DFT results

Compound & Symmetry & Method & Result \\
\hline
TiNbSi4 & Amm2 & PET-OMAD-S (machine-learned potential) & unit cell volume (Z = 2) 171.0 Å³ \\
Fe3C-type Pd₃Si & - & r2SCAN & unit-cell volume 232.2 Å³; number of formula units Z 4 \\
PuF3 & P63/mmc & r2SCAN & cell volume 104.1 Å³; number of formula units Z 2 \\
PbS (lead monosulfide) & P6₃/mmc, hexagonal & PET-MAD-S 1.6 (machine-learned potential) & unit cell volume 129.8 Å³; number of formula units Z 2 \\
TaAlB & Cmcm, orthorhombic & r2SCAN & cell volume V 149.3 Å³; number of formula units Z 4; volume per atom 12.44 Å³ \\
NiIn₂ & I4/mcm, tetragonal & vdW-DF3-opt1 & unit cell volume 219.0 Å³; number of atoms in the cell 12 \\
Li₂PtGe & F4̄3m, cubic & r2SCAN+rVV10 & cell volume 213.6 Å³; number of formula units Z 4 \\
Ba2MgH6 & P-3m1 & r2SCAN & unit cell volume 126.3 Å³; number of atoms in the cell 9 \\
BaSr₂Mg₃O₆ & C2, monoclinic & HSE06 & unit cell volume 379.2 Å³; number of formula units Z 2 \\
Cs₃(CO₃)Cl & R3̄c, rhombohedral & r2SCAN+rVV10 & unit cell volume (hexagonal axes) 1232 Å³; number of formula units Z 6 \\
Fe₂CuGe & I4/mmm, tetragonal & r2SCAN & conventional cell volume 98.72 Å³; number of formula units Z 2; volume per atom 12.34 Å³ \\
TaGa₂O₄ & Imma, orthorhombic & r2SCAN & unit-cell volume 392.6 Å³; number of formula units Z 4 \\
Sc₂AgGa₂ & C2/m, monoclinic & PBEsol & volume of the unit cell 373.8 Å³; number of atoms in the cell 20 \\
MgYAu₂ & P4/mmm, tetragonal & r2SCAN & cell volume 81.53 Å³; number of formula units Z 1; volume per atom 20.38 Å³ \\
RuAsSe & P2₁/c, monoclinic & r2SCAN+rVV10 & conventional cell volume 210.1 Å³; number of atoms in the cell 12 \\
V₂O₅ (divanadium pentoxide) & P3̄m1, trigonal & r2SCAN+U & unit cell volume (Z = 1) 134.7 Å³; volume per atom 19.24 Å³ \\